Simulation summary

compound, space group, case, method, remark, substitution energy [eV]
In8P4As3Sb, #8, "substitutional Hg on the In site (Hg_In) (site 7 of 8), 1 out of 16", DFT (LDA), doubtful: it includes the strain energy of another functional's geometry, 0.77